Computed values

SrTiGe2O7 (C2) by DFT (r2SCAN) -> ε(0) 16.7
FrCsAgGaF6 (F-43m) by r2SCAN+D3(BJ)-ATM -> ε(0) 7.6
BaSrTaNbO7 (P1) by DFT (r2SCAN) -> ε(0) 13.8
Mg2CdZnS4 (Amm2) by DFT (r2SCAN) -> ε(0) 7.6
Cu2O(SO4) (C2/m) by r2SCAN and HSE06 -> ε(0) 9.0
BaGeAs2O8 (C2/m) by DFT (r2SCAN) -> ε(0) 10.0
GaInAl2O6 (P-3m1) by DFT-PBEsol -> ε(0) 12.2
YScS3 (Pnma) by DFT (r2SCAN) -> ε(0) 20.3
SrCa2V2O8 (R-3) by DFT (r2SCAN) -> ε(0) 16.0
GaAsO4 (C222_1) by DFT (r2SCAN) -> ε(0) 5.3